DFT results

YFeSbO6 (P312) by r2SCAN+U => conventional cell volume (9 atoms) 111.3 Å³
TlGaSeTe (R3m) by HSE06+D3(BJ) => cell volume V (hexagonal axes) 690.5 Å³, number of atoms in the cell 24